Computed values

Q: What does r²SCAN give for Ba6Ag5Au in Cmmm?
A: The wavelength of the dip in reflectivity is 640 nm and the reflectivity at the dip is 24 %.

Q: What does r²SCAN give for Ba2Zn4InGa3 in P-4m2?
A: The wavelength of the dip in reflectivity is 670 nm and the reflectivity at the dip is 50 %.

Task: estimate the r²SCAN result for BaAu2Sn2 in I4/mmm.
Answer: wavelength of the dip in reflectivity 720 nm and reflectivity at the dip 47 %

Task: estimate the r²SCAN result for Ba2Au3In6 in P-62m.
Answer: wavelength of the dip in reflectivity 390 nm and reflectivity at the dip 54 %

Task: estimate the r²SCAN result for hexagonal AlHf6Sn2 in #189.
Answer: wavelength of the dip in reflectivity 410 nm and reflectivity at the dip 40 %

Task: estimate the r²SCAN result for Sc4Ni3Au in R-3m.
Answer: wavelength of the dip in reflectivity 500 nm and reflectivity at the dip 33 %

Q: What does r²SCAN give for Y2IrP in Amm2?
A: The wavelength of the dip in reflectivity is 700 nm and the reflectivity at the dip is 41 %.

Task: estimate the r²SCAN result for Y4GaSe3 in Pm-3m.
Answer: wavelength of the dip in reflectivity 550 nm and reflectivity at the dip 30 %

Q: What does r²SCAN give for tetragonal BaFeMoP2 in #119?
A: The wavelength of the dip in reflectivity is 610 nm and the reflectivity at the dip is 39 %.

Q: What does r²SCAN give for cubic Co4HfIr in #216?
A: The wavelength of the dip in reflectivity is 520 nm and the reflectivity at the dip is 51 %.

Task: estimate the r²SCAN result for AlCZr2 MAX phase.
Answer: wavelength of the dip in reflectivity 530 nm and reflectivity at the dip 39 %

Task: estimate the r²SCAN result for triclinic Al8PdRh2 in #2.
Answer: wavelength of the dip in reflectivity 480 nm and reflectivity at the dip 47 %

Task: estimate the r²SCAN result for tetragonal CuHfZn4 in #123.
Answer: wavelength of the dip in reflectivity 510 nm and reflectivity at the dip 51 %

Q: What does r²SCAN give for BaPt2GaGe in I4mm?
A: The wavelength of the dip in reflectivity is 570 nm and the reflectivity at the dip is 38 %.

Q: What does r²SCAN give for monoclinic Ge2Mg2Ru in #12?
A: The wavelength of the dip in reflectivity is 470 nm and the reflectivity at the dip is 45 %.

Q: What does r²SCAN give for rhombohedral Al2Au4Cu in #166?
A: The wavelength of the dip in reflectivity is 510 nm and the reflectivity at the dip is 58 %.

Task: estimate the r2SCAN+rVV10 result for ZrTiTe4 in P2/m.
Answer: wavelength of the dip in reflectivity 550 nm and reflectivity at the dip 30 %

Q: What does r2SCAN+rVV10 give for monoclinic BiGeLa4Se2 in #10?
A: The wavelength of the dip in reflectivity is 620 nm and the reflectivity at the dip is 30 %.

Task: estimate the r2SCAN+rVV10 result for monoclinic CePdSe3Tl in #11.
Answer: wavelength of the dip in reflectivity 440 nm and reflectivity at the dip 28 %

Task: estimate the r2SCAN+rVV10 result for monoclinic Cl2La4OsRh in #10.
Answer: wavelength of the dip in reflectivity 560 nm and reflectivity at the dip 34 %

Q: What does r²SCAN give for orthorhombic SmZn3 in #62?
A: The wavelength of the dip in reflectivity is 480 nm and the reflectivity at the dip is 51 %.

Q: What does r2SCAN+rVV10 give for monoclinic AsGaLa4Se2 in #10?
A: The wavelength of the dip in reflectivity is 390 nm and the reflectivity at the dip is 25 %.

Task: estimate the r²SCAN result for Mo6Se8Sn Chevrel phase.
Answer: wavelength of the dip in reflectivity 560 nm and reflectivity at the dip 41 %

Task: estimate the r²SCAN result for Sr4Mg3Rh2 in C2/m.
Answer: wavelength of the dip in reflectivity 440 nm and reflectivity at the dip 44 %

Q: What does r²SCAN give for tetragonal IrPdSc2 in #123?
A: The wavelength of the dip in reflectivity is 400 nm and the reflectivity at the dip is 28 %.

Task: estimate the r²SCAN result for ullmannite-type PdSbS in P213.
Answer: wavelength of the dip in reflectivity 530 nm and reflectivity at the dip 36 %

Task: estimate the r²SCAN result for La2ZnGa10 in I4/mmm.
Answer: wavelength of the dip in reflectivity 440 nm and reflectivity at the dip 63 %

Q: What does r²SCAN give for tetragonal AsMg2 in #139?
A: The wavelength of the dip in reflectivity is 450 nm and the reflectivity at the dip is 42 %.

Q: What does r²SCAN give for hexagonal GaHf3Sb2Ti3 in #189?
A: The wavelength of the dip in reflectivity is 470 nm and the reflectivity at the dip is 40 %.

Q: What does r²SCAN give for LiMgPd2In2 in P-3m1?
A: The wavelength of the dip in reflectivity is 390 nm and the reflectivity at the dip is 47 %.

Task: estimate the r2SCAN+rVV10 result for rhombohedral In2ScSe4 in #166.
Answer: wavelength of the dip in reflectivity 600 nm and reflectivity at the dip 16 %

Q: What does r²SCAN give for tetragonal BiLa5Ru2 in #140?
A: The wavelength of the dip in reflectivity is 450 nm and the reflectivity at the dip is 47 %.